r²SCAN+U and HSE06 run on CoNiGeO4 [Imma, orthorhombic] finished: static εr = 9
r²SCAN run on Ba10P6O24S [P-3, trigonal] finished: static εr = 12
r²SCAN+D3(BJ)-ATM run on CaBa3Se4 [P4/mmm, tetragonal] finished: static εr = 20
r²SCAN and r²SCAN+rVV10 run on TiBa3S5 [I4/mcm, tetragonal] finished: static εr = 16